beryllium zinc telluride BeZnTe$_2$ (I$\bar{4}$2d) / PET-MAD-S 1.6 (machine-learned potential) / unit cell volume: 407.3 Å³ / number of atoms in the cell: 16
NiAl$_2$ intermetallic (P$\bar{3}$m1) / MACE-MPA-0 (machine-learned potential) / unit cell volume: 41.47 Å³ / number of formula units Z: 1